{"compound": "In₅GaSe₆", "space_group": "#8", "method": "PET-OMAD-S+D3(BJ) (machine-learned potential)", "conventional cell volume (Z = 2) [Å³]": 637.4}
{"compound": "Cs2LiCoI6", "space_group": "P-3m1", "method": "BEEF-vdW", "conventional cell volume (Z = 1) [Å³]": 414.9}
{"compound": "Na", "space_group": "#194", "method": "SevenNet-0 (machine-learned potential)", "conventional cell volume (2 atoms) [Å³]": 75.06}
{"compound": "rhombohedral BiFeO₃", "space_group": "#161", "method": "r²SCAN+U", "conventional cell volume (hexagonal axes, 30 atoms) [Å³]": 375.9, "volume per atom [Å³]": 12.53}